## monoclinic SrCo3Rh2P2 (Cm)
HSE06 hybrid DFT results
unit cell volume (Z = 2): 228.7 Å³

## monoclinic Bi7RuSb24S48 (Cm)
r2SCAN+rVV10 results
volume of the conventional unit cell: 3960 Å³
number of atoms in the cell: 160
volume per atom: 24.75 Å³

## tetragonal ZnGa2GeN4 (I-42m)
r2SCAN meta-GGA results
unit-cell volume (16 atoms): 181.4 Å³

## CuTaO3 (R-3)
HSE06 hybrid DFT results
cell volume V (hexagonal axes): 361.6 Å³
number of atoms in the cell: 30

## Rh3Zn2In (P4/mmm)
r2SCAN meta-GGA results
unit-cell volume: 85.98 Å³
number of atoms in the cell: 6

## tetragonal SmFe4Al8 (I4/mmm)
DFT (PBE) results
unit cell volume (Z = 2): 384.8 Å³
volume per atom: 14.80 Å³

## cubic CsRbZrCl6 (F-43m)
DFT-LDA results
conventional cell volume (Z = 4): 976.4 Å³

## Y2Ge (R-3m)
mBEEF results
unit cell volume (hexagonal axes, Z = 3): 276.6 Å³
volume per atom: 30.73 Å³

## Hf8ON2 (C2/m)
r2SCAN meta-GGA results
unit cell volume (22 atoms): 368.3 Å³
volume per atom: 16.74 Å³

## orthorhombic Cr2Se2BrCl (Pmm2)
r2SCAN+rVV10 results
cell volume: 134.9 Å³
number of atoms in the cell: 6

## rhombohedral Sc2TiRe3 (R-3m)
r2SCAN meta-GGA results
unit cell volume (hexagonal axes): 313.9 Å³
number of formula units Z: 3
volume per atom: 17.44 Å³

## orthorhombic strontium tin oxide (Imma)
SevenNet-l3i5 (machine-learned potential) results
cell volume V (20 atoms): 275.7 Å³